DFT results

r2SCAN+U with independent particles and HSE06's gap, at long wavelengths run on LiMnF4 in P1, gap: HSE06, wavelength: 589, thickness: 500 finished: static refractive index in the independent-particle approximation = 1.34, independent-particle birefringence Δn in the long-wavelength limit = 0.021
r2SCAN with independent particles and HSE06's gap, at long wavelengths run on trigonal LaAgCdP2 in P3m1, gap: HSE06, wavelength: 589, thickness: 500 finished: static refractive index in the independent-particle approximation = 3.56, independent-particle birefringence Δn in the long-wavelength limit = 0.043
r2SCAN with independent particles and HSE06's gap, at long wavelengths run on CuAlTe2 in I-42d, gap: HSE06, wavelength: 800, thickness: 500 finished: static refractive index in the independent-particle approximation = 2.82, independent-particle birefringence Δn in the long-wavelength limit = 0.010 [measured: refractive index = 3.3 (chalcopyrite)]
r2SCAN+rVV10 with independent particles and r2SCAN+rVV10's gap, at long wavelengths run on Ca2BiCl in R-3m, gap: own, wavelength: 589, thickness: 500 finished: static refractive index in the independent-particle approximation = 2.72, independent-particle birefringence Δn in the long-wavelength limit = 0.056
r2SCAN with independent particles and HSE06's gap, at long wavelengths run on monoclinic Ba2IrH5 in Cc, gap: HSE06, wavelength: 589, thickness: 500 finished: static refractive index in the independent-particle approximation = 2.55, independent-particle birefringence Δn in the long-wavelength limit = 0.275
r2SCAN+rVV10 with independent particles and HSE06's gap, at long wavelengths run on tetragonal AgBi2O2I3 in P4/nmm, gap: HSE06, wavelength: 589, thickness: 500 finished: static refractive index in the independent-particle approximation = 2.58, independent-particle birefringence Δn in the long-wavelength limit = 0.119
r2SCAN with independent particles and HSE06's gap, at long wavelengths run on cubic Cs2InAlF6 in Fm-3m, gap: HSE06, wavelength: 193, thickness: 500 finished: static refractive index in the independent-particle approximation = 1.64, independent-particle birefringence Δn in the long-wavelength limit = 0.000
r2SCAN+rVV10 with independent particles and HSE06's gap, at long wavelengths run on NaBe2(BO3)F2 in Cc, gap: HSE06, wavelength: 589, thickness: 500 finished: static refractive index in the independent-particle approximation = 1.38, independent-particle birefringence Δn in the long-wavelength limit = 0.039
r2SCAN with independent particles and HSE06's gap, at long wavelengths run on Ga2B3P5O20 in C2, gap: HSE06, wavelength: 589, thickness: 500 finished: static refractive index in the independent-particle approximation = 1.56, independent-particle birefringence Δn in the long-wavelength limit = 0.011
r2SCAN with independent particles and HSE06's gap, at long wavelengths run on monoclinic NaMg4AlP4 in C2/m, gap: HSE06, wavelength: 450, thickness: 500 finished: static refractive index in the independent-particle approximation = 2.77, independent-particle birefringence Δn in the long-wavelength limit = 0.035
r2SCAN+rVV10 with independent particles and HSE06's gap, at long wavelengths run on rhombohedral RbLiPb2Te3 in R3m, gap: HSE06, wavelength: 589, thickness: 500 finished: static refractive index in the independent-particle approximation = 3.20, independent-particle birefringence Δn in the long-wavelength limit = 0.223
r2SCAN+rVV10 with independent particles and r2SCAN+rVV10's gap, at long wavelengths run on orthorhombic InOCl (indium oxide chloride) in Pmmn, gap: own, wavelength: 2000, thickness: 500 finished: static refractive index in the independent-particle approximation = 1.92, independent-particle birefringence Δn in the long-wavelength limit = 0.109